Calculated properties

We ran r2SCAN+U on LaW8O24 [I4/mmm] and found that its distance to the convex hull is 10 meV per atom, its DOS at EF is 0.13 per eV per atom, its γ_bare is 10.6 mJ/(mol K²), its mass per unit volume is 7.39 g cm⁻³ and its DOS(EF) (with SOC) is 0.14 per eV per atom.